formula	space group	theory	ΔE(VB1–VB2) [eV]
Ag3 Cs1 Er2 Te5	#63	r²SCAN+rVV10	0.09
LuSnSbO6	P312	r²SCAN	0.00
Na5 Nb1 O5	#15	r²SCAN	0.00
Al2 Cs3 H9	#194	r²SCAN	0.00
Br2 Ge1 Nd1 Sm1	#156	r²SCAN+rVV10	0.00
Ca3PbPo4	Pmmm	r²SCAN+rVV10	0.75
C$_{10}$H$_{11}$AuIN$_{3}$	#2	r²SCAN+rVV10	0.62
NaLiMgO2	P3m1	r²SCAN	0.00
Br6 Cd1 K1 La1	#163	r²SCAN+rVV10	0.00
Hf2Pt2AlBi	I-42d	r²SCAN	0.00
C$_{6}$H$_{10}$N$_{6}$O$_{4}$	#2	r²SCAN+rVV10	0.17
SeS	P1	r²SCAN+rVV10	0.84
Br2 Cd1 H2 S1	#36	r²SCAN+rVV10	0.05
K3 Nb1 O8 Ti2	#164	r²SCAN	0.11
As3 Na5 Si1	#14	r²SCAN	0.00
As2 Cl1 O10 Tb5	#12	r²SCAN	0.38
Rb1 S2 Y1	#166	r²SCAN+rVV10	0.00
F6 Na1 Rb1 Te1	#149	r²SCAN	2.76
Br6 Na4 Sr1	#63	r²SCAN+rVV10	0.00
Ag1 Br5 K2 Mg1	#36	r²SCAN+rVV10	0.00
Ba3BeZr6Cl18	R-3c	r²SCAN+rVV10	0.00
O4 Sc4 Se4 Ti1	#12	r²SCAN	0.09
YAcWO6	P312	r²SCAN	0.23
Hg1 I2 Sr1	#166	r²SCAN+rVV10	1.03
F7 K1 Lu2	#65	r²SCAN	0.00
Ca4 F14 Zn3	#189	r²SCAN	0.00
La2 O5 Te1	#14	r²SCAN	0.00
BaPbSiS4	P21/m	r²SCAN+rVV10	0.01
CuInGa4Te8	P-42m	r²SCAN+rVV10	0.00
Nb3OBr7	P3m1	r²SCAN+rVV10	0.00
NaAs4O6At	P6/mmm	r²SCAN+rVV10	1.40
NaC$_{3}$O$_{3}$N$_{3}$H$_{3}$Cl	#194	r²SCAN	0.00